First-principles data

LaYC4 (space group Cmmm) by PBEsol → unit-cell volume (Z = 2) 180.8 Å³
B4 ZnO by HSE06 → unit-cell volume 47.76 Å³, number of formula units Z 2, volume per atom 11.94 Å³
monoclinic C18H10Cl2N2O4 (space group P21/c, no. 14) by r2SCAN+D3(BJ) → unit-cell volume 717.5 Å³, number of atoms in the cell 72
epsilon-Ti2N (space group P42/mnm) by PBEsol → unit-cell volume (Z = 2) 72.18 Å³, volume per atom 12.03 Å³
Mg6Ni16Si7 (space group Fm-3m) by r2SCAN → unit-cell volume 1407 Å³, number of atoms in the cell 116, volume per atom 12.13 Å³
monoclinic TaS2 (space group Cm, no. 8) by HSE06+D3(BJ) → unit-cell volume (6 atoms) 109.1 Å³
rhombohedral Li4CdP2 (space group R-3m, no. 166) by r2SCAN → unit-cell volume (hexagonal axes, Z = 3) 398.7 Å³, volume per atom 18.99 Å³
monoclinic PdPt3Ge4 (space group Pm, no. 6) by PBEsol → unit-cell volume 128.7 Å³, number of formula units Z 1
monoclinic FeCoPt4 (space group P21/m, no. 11) by EAM (force field) → unit-cell volume (12 atoms) 162.5 Å³
β-Mn2V2O7 (space group C2/m, no. 12) by PBE (remark: not the ground state) → unit-cell volume (Z = 2) 277.5 Å³
trigonal HfVTiN3 (space group P3m1, no. 156) by PBEsol → unit-cell volume 58.39 Å³, number of formula units Z 1
Rb2KInIBr3 (space group Pm) by r2SCAN → unit-cell volume 327.7 Å³, number of formula units Z 1, volume per atom 40.97 Å³
SrMg2Cl6 (space group P-31m) by r2SCAN → unit-cell volume (Z = 1) 227.8 Å³
Ta2Cd (space group I4/mmm) by PBEsol → unit-cell volume (6 atoms) 110.7 Å³
rhombohedral BeCdZn2Te4 (space group R3m, no. 160) by r2SCAN → unit-cell volume (hexagonal axes, Z = 3) 688.2 Å³
hexagonal MoRu3 (space group P63/mmc, no. 194) by SevenNet-l3i5 (machine-learned potential) → unit-cell volume 115.0 Å³, number of atoms in the cell 8
hexagonal TiNbAlC (space group P-6m2, no. 187) by r2SCAN → unit-cell volume (8 atoms) 113.2 Å³
orthorhombic NbNF2 (space group Pbca, no. 61) by r2SCAN+rVV10 → unit-cell volume (32 atoms) 377.6 Å³, volume per atom 11.80 Å³
WSiC2 (space group R3m) by PBE → unit-cell volume (hexagonal axes) 141.3 Å³, number of atoms in the cell 12
orthorhombic In2GaN3 (space group Imm2, no. 44) by PET-MAD-S 1.6 (machine-learned potential) → unit-cell volume (Z = 2) 168.9 Å³
orthorhombic WRhPt (space group Imm2, no. 44) by PBEsol → unit-cell volume 87.26 Å³, number of atoms in the cell 6
GaAlPSb (space group Pmc21) by PET-MAD-S 1.6 (machine-learned potential) → unit-cell volume 195.9 Å³, number of atoms in the cell 8, volume per atom 24.49 Å³
InGa2Al2Sb5 (space group R3m) by r2SCAN → unit-cell volume (hexagonal axes, 30 atoms) 909.7 Å³
orthorhombic Ga5Sn (space group Cmmm, no. 65) by SOGGA → unit-cell volume (Z = 2) 226.8 Å³